Simulation summary

## Cu2SrGe (space group No. 166)
DFT-PBEsol results
volume of the conventional unit cell (hexagonal axes, Z = 3): 238.1 Å³
volume per atom: 19.85 Å³

## PbSrBr4 (space group No. 123)
DFT-PBEsol results
volume of the conventional unit cell (6 atoms): 193.6 Å³

## Hf6Al2CN (space group C2/m)
DFT-PBEsol results
volume of the conventional unit cell (20 atoms): 332.6 Å³
volume per atom: 16.63 Å³

## C18F12 (space group No. 15)
rVV10 results
volume of the conventional unit cell (Z = 4): 1427 Å³

## YbAs (space group Fm-3m)
r2SCANh results
volume of the conventional unit cell: 195.1 Å³
number of formula units Z: 4

## Al3YS6 (space group No. 15)
r2SCAN+rVV10 results
volume of the conventional unit cell (Z = 4): 806.4 Å³
volume per atom: 20.16 Å³

## CdSiTeO6 (space group No. 163)
DFT-r2SCAN results
volume of the conventional unit cell: 204.8 Å³
number of atoms in the cell: 18
volume per atom: 11.38 Å³

## Ni5Mo (space group No. 123)
DFT-PBEsol results
volume of the conventional unit cell (6 atoms): 67.23 Å³